## Zr5In2C3H2 in P3m1
DFT-PBEsol results
conventional cell volume (12 atoms): 175.8 Å³

## HfCr2B2 in I4/mmm
DFT-r2SCAN results
conventional cell volume: 106.5 Å³
number of formula units Z: 2